{"compound": "InF3", "space_group": "R-3c", "method": "HSE06+D3", "volume of the unit cell (hexagonal axes) [Å³]": 356.2, "number of formula units Z": 6, "volume per atom [Å³]": 14.84}
{"compound": "HoSBr", "space_group": "Pmmn, no. 59", "method": "r2SCAN+rVV10", "cell volume V (Z = 2) [Å³]": 171.1}
{"compound": "magnesium tellurite", "space_group": "R-3, no. 148", "method": "r2SCAN+rVV10", "unit cell volume (hexagonal axes, Z = 6) [Å³]": 438.3}
{"compound": "GaCrTi3Se8", "space_group": "R3m, no. 160", "method": "r2SCAN meta-GGA", "unit-cell volume (hexagonal axes, Z = 3) [Å³]": 860.7}